Q: What does r2SCAN meta-GGA give for cubic InCo$_{4}$Y (#216)?
A: The unit-cell volume (24 atoms) is 355.9 Å³.

Q: What does AM05 give for rhombohedral InSbO$_{2}$ (#166)?
A: The unit-cell volume (hexagonal axes) is 191.5 Å³ and the number of atoms in the cell is 12.

Q: What does r2SCAN meta-GGA give for orthorhombic BiIn$_{2}$Se (#70)?
A: The unit-cell volume (Z = 8) is 892.8 Å³.

Task: estimate the r2SCAN meta-GGA result for Pd3Ga (I4/mmm).
Answer: unit-cell volume 117.3 Å³ and number of atoms in the cell 8

Task: estimate the HISS+SOC result for orthorhombic GaPt$_{3}$Y$_{4}$ (#25).
Answer: unit-cell volume (8 atoms) 179.8 Å³

Task: estimate the SevenNet-0 (machine-learned potential) result for orthorhombic CdHg$_{2}$STe$_{2}$ (#44).
Answer: unit-cell volume 398.8 Å³ and number of atoms in the cell 12

Q: What does r²SCAN+D3(BJ)-ATM give for trigonal Al$_{2}$AsSb (#156)?
A: The unit-cell volume is 309.4 Å³ and the number of formula units Z is 3.

Q: What does r²SCAN+SOC give for orthorhombic MoTiGe$_{2}$Si$_{2}$ (#22)?
A: The unit-cell volume (Z = 4) is 349.4 Å³.

Task: estimate the r²SCAN+D4 result for La4SbO4I (C2/m).
Answer: unit-cell volume (Z = 2) 451.6 Å³ and volume per atom 22.58 Å³

Q: What does HSE06 hybrid DFT give for tetragonal CdZn$_{3}$Cs$_{4}$As$_{4}$ (#121)?
A: The unit-cell volume is 726.4 Å³ and the number of formula units Z is 2.

Task: estimate the r2SCAN meta-GGA result for triclinic Pr$_{2}$SiO$_{4}$CN$_{2}$ (#2).
Answer: unit-cell volume (20 atoms) 272.0 Å³

Q: What does DFT (PBEsol) give for hexagonal Mo$_{3}$NbN$_{4}$ (#187)?
A: The unit-cell volume (Z = 1) is 80.09 Å³ and the volume per atom is 10.01 Å³.